Formula	Symmetry	System	Functional	WF [eV]
ordered Hf0.5Ti0.5PdCuIn(001)	P-4m2	top layer a half-occupied layer of PdCu, then HfIn	r2SCAN	4.18
potassium titanium selenide KTi5Se8	C2/m	(100) surface, top layer Se, then Ti	r2SCAN	4.51
gamma''-NbNi3(101)	I4/mmm	top layer Ni, then Ni and Nb	r2SCAN	4.56
YSc2Ir3	P4/mmm	(110) surface, 9.2 Å film	SOGGA	4.00
tantalum vanadium carbide TaV5C4	-	(100) film, roughly 12 angstroms thick, using the ordered phase's crystallographic axes	WC	4.38
CeIrGe3	I4mm	(100) surface, 4.4 Å film	PBEsol	4.47
Co-Pt compound Co2Pt3	I4/mmm	(110) surface, 3.8-Å-thick slab	r2SCAN	5.27
manganese zirconium selenide MnZr2Se4	C2/m	(201) surface, top layer Se, then Zr	r2SCAN	4.40
ordered Ba0.5Sr0.5Mg(111)	Fm-3m	top layer Ba, then Mg	r2SCAN	2.15
Sc2ON(10-17)	R-3m	-	r2SCAN+rVV10	2.69
hafnium zirconium nitride Hf5ZrN5	C2/m	(010) surface	r2SCAN	2.73
Ba7Ge6	Pnma	(010) surface, ending in half a plane of Ba over BaGe2	r2SCAN	2.26
antiperovskite Sc3InC(100)	Pm-3m	top layer ScIn, then Sc2C	r2SCAN	3.53
cerium gold germanide CeAuGe	P63mc	(10-10) surface, top layer a half-occupied layer of Ce, then AuGe	r2SCAN	1.88
ordered Ti2In0.5Ga0.5N(10-11)	P-6m2	top layer Ti, then N	r2SCAN	3.42
Pd5GaAl2	Cmmm	(221) surface	r2SCAN	4.83